We ran DFT-r2SCAN on SrMg2Zn [Cmcm] and found that its elastic constant (C11) is 41.8 GPa, its elastic constant (C12) is 29.7 GPa, its elastic constant (C13) is 29.7 GPa, its elastic constant (C22) is 40.9 GPa, its elastic constant (C23) is 12.4 GPa and its elastic constant (C33) is 58.9 GPa.
When TiWZn4 [P4/mmm] is calculated with DFT-HSE06, the lowest optical phonon at the zone centre (negative if imaginary) is 69.72 cm⁻¹.